Calculated properties

Q: What does r²SCAN+rVV10 with HSE06 band edges give for I4/mmm Na2HgO2 (001) on top of I-42d CuBSe2 (103)?
A: The valence offset (film less substrate) is -0.50 eV and the conduction offset (film less substrate) is -0.05 eV.

Q: What does r²SCAN+rVV10 with HSE06 band edges give for P2_1/m zirconium trisulfide (001) on top of R-3m RbTbS2 (10-14) (remark: 4f levels left out)?
A: The valence offset (film less substrate) is -1.12 eV and the conduction offset (film less substrate) is -2.28 eV.

Task: estimate the r²SCAN+rVV10 with HSE06 band edges result for R-3m SnSb2Te4 (0001) on top of F-43m zinc telluride (111)B.
Answer: valence offset (film less substrate) 1.15 eV and conduction offset (film less substrate) -0.67 eV

Q: What does r²SCAN+rVV10 with HSE06 band edges give for Fm-3m cesium hexachloroplatinate (100) on top of I4/mmm Ca2ZnN2 (001)?
A: The valence offset (film less substrate) is -2.12 eV and the conduction offset (film less substrate) is -0.57 eV.

Q: What does r²SCAN+rVV10 with HSE06 band edges give for F-43m aluminum phosphide (110) on top of P4_2/mnm tin dioxide (110)?
A: The valence offset (film less substrate) is 1.91 eV and the conduction offset (film less substrate) is 1.32 eV.

Q: What does r²SCAN+rVV10 with HSE06 band edges give for Fd-3m zinc gallate (111) on top of P4_2/mmc platinum(II) sulfide (110)?
A: The valence offset (film less substrate) is -1.72 eV and the conduction offset (film less substrate) is 1.13 eV.

Q: What does r²SCAN+rVV10 with HSE06 band edges give for Fm-3m strontium sulfide (100) on top of Ima2 barium indate (100)?
A: The valence offset (film less substrate) is -1.78 eV and the conduction offset (film less substrate) is -0.54 eV.

Q: What does r²SCAN+rVV10 with HSE06 band edges give for Fm-3m calcium selenide (100) on top of Fm-3m hafnium oxide (111)?
A: The valence offset (film less substrate) is 2.34 eV and the conduction offset (film less substrate) is -0.243 eV.

Task: estimate the r²SCAN+rVV10 with HSE06 band edges result for Pnma lanthanum indate (100) on top of P-4m2 HgCdTe2 (100) [zincblende (110)].
Answer: valence offset (film less substrate) -2.10 eV and conduction offset (film less substrate) 1.82 eV

Q: What does r²SCAN+rVV10 with HSE06 band edges give for P3121 Te(10-10) on P-62m CaP(10-10)?
A: The valence offset (film less substrate) is -0.00724 eV and the conduction offset (film less substrate) is -0.622 eV.

Q: What does r²SCAN+rVV10 with HSE06 band edges give for P4/nmm tungsten trioxide (001) on top of Pna2_1 magnesium germanium nitride (010)?
A: The valence offset (film less substrate) is -1.57 eV and the conduction offset (film less substrate) is -4.07 eV.

Q: What does r²SCAN+rVV10 with HSE06 band edges give for Fm-3m calcium oxide (100) on top of Pbam calcium orthostannate (101)?
A: The valence offset (film less substrate) is 1.03 eV and the conduction offset (film less substrate) is 1.87 eV.